Calculations on intermetallic Hf2Ru3Ga (P4/mmm) with r2SCAN yield a Hf 5d PDOS at EF (states/eV/Hf atom) of 0.27, a Ru 4d PDOS at EF (states/eV/Ru atom) of 0.30, a Ga 4s PDOS at EF (states/eV/Ga atom) of 0.022 and a Ga 4p PDOS at EF (states/eV/Ga atom) of 0.21.
With r2SCAN, we obtain for the (100) surface of Cs2MgI4 (I4/mmm) (8.7 Å film) a surface energy σ of 0.14 J m⁻².
With r²SCAN+rVV10 with HSE06 band edges, we obtain for interstitial H in MgHgSn2As4 (I-4) a donor level (1+/0) above Ev of 0.45 eV and a donor level (1+/0) below Ec of 0.00 eV.
Calculations on sodium nickel vanadium sulfide (Na2NiVS4) (P-1) with r2SCAN yield a volume of 21.5 A^3/atom.
With r2SCAN, we obtain for TiScSbO6 (P-31c) (evaluated at temperature T = 600 K) a frequency ω at which the normalized cumulative κL reaches 50% of 74 cm⁻¹ and a frequency ω at which the normalized cumulative κL reaches 90% of 255 cm⁻¹.
Calculations on LiBaSeF (P4/nmm) with r2SCAN yield a volume of 21.5 A^3/atom.
Calculations on CuTeF6 (P-1) with r²SCAN+U yield an energy above the convex hull of 119 meV/atom, a density of 4.47 g/cc and a formation energy with SOC of -1.979 eV per atom.
Calculations on melt-quenched amorphous Ge10.4Si9.1B7.7P6.4O66.4 with r²SCAN+rVV10 (remark: a learned potential made the glass; the cells have voids) yield a longitudinal sound velocity vl of 4.65 km s⁻¹ and a vT of 2.69 km s⁻¹.
With r²SCAN shifted to the HSE06 gap, we obtain for Zn2NI (Pnma) a refractive index na at 589 nm of 2.45, an index of refraction for b-polarized light (589 nm) of 2.51 and a refractive index nc at 589 nm of 2.50.
With r2SCAN, we obtain for intermetallic RhInGa (P-62m) a volume of 16.9 A^3/atom.
Calculations on ScNiRhPt (Pmmm) with r2SCAN yield an EFG tensor eigenvalue Vzz for Sc of -0.80 ×10²¹ V/m², a (Vxx − Vyy)/Vzz at the Sc site of 0.62, a size of the Sc NMR quadrupolar coupling CQ of 4.25 MHz, a max. NQR freq. (Sc) of 0.874 MHz, an EFG tensor eigenvalue Vzz for Ni of -1.32 ×10²¹ V/m² and a (Vxx − Vyy)/Vzz at the Ni site of 0.86.
Calculations on clinopyroxene FeNaGe2O6 (evaluated at temperature T = 300 K) with r²SCAN+U yield a lattice thermal conductivity along the a axis of 3.0 W/(m·K), a b-direction phonon thermal conductivity kph of 3.1 W/(m·K) and a lattice thermal conductivity along the c axis of 4.4 W/(m·K).
With r2SCAN, we obtain for SrRhP2O8 (C2/m) an electron DOS effective mass of 12 m0, an effective conduction band density of states (300 K) of 1e+21 per cm³, a splitting between the lowest CB and the next like-spin CB of 1.82 eV, a hole effective mass mp* of 5.1 m0, a mdh* of 10 m0 and an effective DOS Nv (T = 300 K) of 8e+20 per cm³.
With r2SCAN, we obtain for B2SeS2 (I41md) (at 600 K) a median phonon mean free path for heat conduction of 55 nm, a median group speed of heat-conducting phonon modes of 3.4 km s⁻¹ and a median phonon lifetime (heat-carrying modes) of 16 ps.
Calculations on intermetallic Ba2CaZn (P4/mmm) with r2SCAN yield a minimum Ba–Zn interatomic distance of 3.49 Å and a shortest Ca–Ca distance of 4.12 Å.
Calculations on melt-quenched amorphous Al21.8Hf19.3O34.2N24.7 with r²SCAN+rVV10 (remark: a learned potential made the glass) yield an average BEC of Al of 2.84 e, an average BEC of Hf of 4.66 e, an average BEC of N of -2.86 e and an average BEC of O of -2.38 e.